First-principles data

WSc2Y4O12 in P1; r2SCAN+rVV10; energy of mixing from Sc6WO12 and Y6WO12 in the R-3 structure 12.13 meV/atom